Calculated properties

tetragonal Al2CoHf2Ir2Ni (space group P-4m2) by r2SCAN meta-GGA -> unit cell volume (8 atoms) 118.3 Å³
monoclinic NbO14Sb3Sr4 (space group Cm) by r2SCAN meta-GGA -> volume of the unit cell 618.0 Å³, number of atoms in the cell 44, volume per atom 14.05 Å³
tetragonal copper dialuminide (CuAl2) (space group I4/mmm) by DFT (PBE) -> unit-cell volume (Z = 2) 88.20 Å³
Sn4PbSi3 (space group Amm2) by r2SCAN meta-GGA -> cell volume V 473.1 Å³, number of formula units Z 2, volume per atom 29.57 Å³
monoclinic Cs3NiO6 (space group C2/m) by r2SCAN+U -> conventional cell volume (40 atoms) 929.6 Å³, volume per atom 23.24 Å³
tetragonal Cl7Cs3Sr2 (space group I4/mmm) by r2SCAN meta-GGA -> volume of the unit cell 914.4 Å³, number of formula units Z 2, volume per atom 38.10 Å³
orthorhombic Co2Si6Zr (space group Immm) by PW91 -> cell volume V (18 atoms) 263.1 Å³
tetragonal Na2SnTe4Zn (space group I-4) by PET-OMat-S (machine-learned potential) -> unit cell volume (16 atoms) 597.0 Å³, volume per atom 37.31 Å³
orthorhombic CoCuTiW (space group Pmmm) by DFT (PBEsol) -> cell volume 51.82 Å³, number of formula units Z 1
monoclinic Au3Cl6Rh (space group C2/m) by r2SCAN+rVV10 -> conventional cell volume 437.8 Å³, number of formula units Z 2, volume per atom 21.89 Å³
tetragonal Bi2OSr4 (space group I4/mmm) by r2SCAN+rVV10 -> cell volume (Z = 2) 436.2 Å³
trigonal Ag7Si2 (space group P-3m1) by PET-OMat-S (machine-learned potential) -> unit cell volume 155.4 Å³, number of formula units Z 1, volume per atom 17.26 Å³
BaSr3O4 (space group Cmmm) by MACE-MPA-0 (machine-learned potential) -> volume of the unit cell (16 atoms) 298.0 Å³
trigonal CMo2 (space group P-3m1) by r2SCAN meta-GGA -> volume of the unit cell (3 atoms) 37.47 Å³
SbAs5P6 (space group P31m) by HSE06+D3(BJ) (remark: doubtful: it relaxed to a cell whose proportions differ from the given one's by over 8%) -> unit cell volume 251.0 Å³, number of atoms in the cell 12, volume per atom 20.92 Å³
γ-Si3N4 (space group Fd-3m) by revPBE -> unit cell volume 481.7 Å³, number of atoms in the cell 56
monoclinic ErK2TbTe4 (space group P2/m) by r2SCAN+rVV10 -> conventional cell volume 277.1 Å³, number of formula units Z 1, volume per atom 34.64 Å³
cubic H2KNa (space group Fd-3m) by r2SCAN+rVV10 -> unit-cell volume 1131 Å³, number of formula units Z 16
tetragonal Mo8Ti (space group I4/mmm) by r2SCAN+SOC -> unit-cell volume (Z = 2) 281.5 Å³
triclinic N5Ti4Y (space group P1) by r2SCAN meta-GGA -> conventional cell volume 880.8 Å³, number of atoms in the cell 80
cubic B12GdLa (space group Fm-3m) by DFT (PBEsol) -> volume of the unit cell (56 atoms) 555.7 Å³, volume per atom 9.923 Å³
rhombohedral Mg3O6W (space group R3) by r2SCAN meta-GGA -> volume of the conventional unit cell (hexagonal axes) 315.0 Å³, number of formula units Z 3, volume per atom 10.50 Å³
4H-InSb (space group P63mc) by HSE06 hybrid DFT -> unit-cell volume (8 atoms) 280.5 Å³, volume per atom 35.06 Å³
cubic BaTiO3 (space group Pm-3m) by WC -> cell volume 63.09 Å³, number of atoms in the cell 5
hexagonal molybdenum mononitride (MoN) (space group P63mc) by PET-OMAD-S (machine-learned potential) -> volume of the unit cell (4 atoms) 46.10 Å³, volume per atom 11.52 Å³
rhombohedral Ba3Nb2O12Ti2 (space group R3m) by r2SCAN meta-GGA -> unit-cell volume (hexagonal axes, Z = 6) 1568 Å³, volume per atom 13.75 Å³
jadarite (B3HLiNaO8Si) by r2SCAN, at 300 K with vibrations -> unit cell volume (Z = 4) 603.0 Å³
tetragonal CIrLaSi (space group P4/nmm) by HSEsol -> conventional cell volume 134.8 Å³, number of formula units Z 2
monoclinic Fe4Nb3P4Zr (space group Pm) by DFT (PBEsol) -> unit cell volume (12 atoms) 152.2 Å³
monoclinic AsCdSbSn (space group Cc) by r2SCAN+rVV10 -> cell volume (16 atoms) 496.6 Å³
monoclinic PtSe4Zr (space group P2/m) by PBE+D3(BJ) -> volume of the conventional unit cell 133.3 Å³, number of formula units Z 1
cubic C4TaZr3 (space group Pm-3m) by AM05 -> unit-cell volume (8 atoms) 97.27 Å³